crystal, space group, case, method, remark, result
C15H12N6O3Zn, P-1, -, HSE06, -, theoretical band gap Eg 3.76 eV
Cs2RbNpF8, I-4m2, -, r2SCAN+U, -, ΔEf -3.34 eV/atom
Li3FeSi2O7, P21, -, r2SCAN, -, bulk modulus B0 61 GPa
Ba2AgB2O6, C2/m, -, SevenNet-l3i5 (machine-learned potential), -, Voigt–Reuss–Hill shear modulus 17.84 GPa; Hill-averaged Young's modulus 48.72 GPa; Poisson's ratio (Hill) 0.365; longitudinal acoustic velocity (polycrystalline average) 4.093 km s⁻¹; transverse acoustic velocity vT in polycrystalline form 1.885 km s⁻¹; θD from elastic constants 256.1 K
GaN/a-Al0.9Er0.1O1.5 interface, -, -, r2SCAN with hybrid band edges, a learned potential made the glass; 4f levels left out, VBO (semiconductor relative to the insulator) 1.456 eV
Y(SeO3)F, P21/c, -, r2SCAN, -, 44 component of the elastic stiffness tensor in Voigt notation 42.7 GPa; 55 component of the elastic stiffness tensor in Voigt notation 32.5 GPa; 66 component of the elastic stiffness tensor in Voigt notation 41.6 GPa; 15 component of the elastic stiffness tensor in Voigt notation -7.3 GPa; 25 component of the elastic stiffness tensor in Voigt notation -12.8 GPa; 35 component of the elastic stiffness tensor in Voigt notation -12.3 GPa
cubic Li3Sb(111)/cubic RuTe2(111) junction, -, -, r2SCAN+rVV10, -, work of interfacial separation 1.01 J m-2; minimum distance across the interface d_min 2.67 Å; interfacial dipole shift -2.18 eV
Zr2O3S, P4/nmm, -, HSE06, -, theoretical band gap Eg 2.75 eV
V2Rh3Ir3, Amm2, -, r2SCAN, -, 44 component of the elastic stiffness tensor in Voigt notation 187 GPa; 55 component of the elastic stiffness tensor in Voigt notation 137 GPa; 66 component of the elastic stiffness tensor in Voigt notation 138 GPa
FeTi4(PO4)6, P-1, at 300 K, r2SCAN+U, -, ω at 50% κph accumulation 70 1/cm; ω at 90% κph accumulation 280 1/cm
KTlInTiCl6, R3, +2% biaxial strain in the (11-20) plane, HSE06, -, total magnetic moment per atom 0.10 μB/atom
Tl2SrMnF6, Pmmn, -, r2SCAN+U, -, ΔEf -2.89 eV/atom
Ag2NbO2(PO4), C2/m, -, r2SCAN, -, Vzz at the Ag nucleus -8.81 ×10²¹ V/m²; quadrupole asymmetry parameter for silver 0.20; Vzz at the Nb nucleus -7.20 ×10²¹ V/m²; quadrupole asymmetry parameter for niobium 0.59; Nb quadrupolar coupling magnitude 55.7 MHz; highest ν_NQR(Nb) 9.02 MHz
CrTa3Se6, P6322, -, r2SCAN, -, μ_Cr 3.19 μB
CuInHfTe2Se, Cmcm, -, r2SCAN+rVV10, -, first-order pressure coefficient of the electronic gap -142 meV/GPa; theoretical derivative of the band gap with respect to ln V 5.70 eV; theoretical hydrostatic deformation potential of the lowest direct gap (dE/d ln V) 5.70 eV; B 40.0 GPa
Cu2Ga2SeS3, C2, "Cr on the Cu site (Cr_Cu), growth conditions giving the lowest defect formation energy", r2SCAN with HSE06 band edges, -, energy of defect formation with the Fermi level at the gap centre 1.36 eV